Computed values

Formula  Symmetry  System  Functional  Result  experiment
BaCa2Zn intermetallic  Cmcm  -  r²SCAN  electrons per atom (filled shells, Ba 5p) 6.0; band centre from the Fermi level (filled shells, Ba 5p) -14.34 eV; electrons per atom (filled shells, Zn 3d) 10; band centre from the Fermi level (filled shells, Zn 3d) -7.11 eV  -
copper(II) sulfate  P-42c  -  r2SCAN shifted to the HSE06 gap  refractive index at 589 nm (across c) 1.96; refractive index at 589 nm (along c) 1.86  CuSO4 (chalcocyanite, Pnma): refractive index = 1.733 (at 589 nm); CuSO4 (hydrocyanite): refractive index = 1.733 (at 589 nm)
C10H8Br2HgN2S2  C2/c  -  r2SCAN+rVV10  electron density of states mass 4.0 m_e; effective density of conduction states at 300 K 2e+20 per cm³; distance to the next conduction band 0.00 eV; hole mass 6.6 m_e; hole density of states mass 11 m_e; effective density of valence states at 300 K 8.6e+20 per cm³  -
LaMgCuAu intermetallic  F-43m  -  r²SCAN  absorption of a small sphere in water (400 to 700 nm) 26 μm²/μm³; absorption of a small sphere in water (700 to 1350 nm) 5.6 μm²/μm³  -
Li2BaGa2O2N2  P4_2/m  -  r²SCAN  volume 12.3 Å³ per atom  -
PbICl  Pnma  -  r2SCAN+rVV10  electron mass (along a) 0.36 m_e; electron mass (along b) 0.38 m_e; electron mass (along c) 0.65 m_e  -
In3Al3Sb2As4  P3m1  -2% biaxial strain in the (11-20) plane  HSE06  lowest optical phonon at the zone centre (negative if imaginary) 30.49 cm⁻¹  -
Sr9Cu2Zn4O14  C2/m  neutral O vacancy, site 4i at 0.08 0 0.59, O-rich  r²SCAN  unrelaxed formation energy 4.69 eV; change of net moment 0.0 μB  -